{"compound": "InAl2P2As", "space_group": "P3m1", "method": "LDA", "energy of formation [eV/atom]": -0.42}
{"compound": "Ag5O4PSe", "space_group": "#129", "method": "r2SCAN", "energy of formation [eV/atom]": -0.97}